DFT results

Task: estimate the r2SCAN result for rhombohedral Ba4RuO6 [R-3c, No. 167].
Answer: magnetic moment 0.00 μB/formula unit

Q: What does r2SCAN give for monoclinic Ba2Cu2HfSe5 [C2/m, No. 12]?
A: The net moment per formula unit is 0.00 μB.

Q: What does r2SCAN+rVV10 give for CsRb(SH)(SeH) [P4]?
A: The magnetic moment per formula unit is 0.00 μB.

Task: estimate the revTPSS result for rhombohedral La2RuOs3 [R-3m, No. 166].
Answer: magnetic moment per formula unit 0.00 μB

Q: What does LDA give for MoPt2Se6 [C2/m] (remark: another spin order may be lower)?
A: The magnetic moment per formula unit is 1.16 μB.

Task: estimate the r2SCAN+U result for orthorhombic MgCo2O3 [Immm, No. 71].
Answer: total magnetic moment per formula unit 0.00 μB

Task: estimate the r2SCAN+D4 result for monoclinic BSeBr [P21/c, No. 14].
Answer: total magnetic moment 0.00 μB per formula unit

Q: What does r2SCAN+rVV10 give for Zn3O2Te [I4/mmm]?
A: The net magnetic moment is 0.00 μB/formula unit.